With SevenNet-l3i5 (machine-learned potential), we obtain for WUN₄ [P4/mmm] (+1.5% biaxial strain in the (001) plane, other dimensions held) a lowest optical phonon at the zone centre (negative if imaginary) of -251.7 cm⁻¹.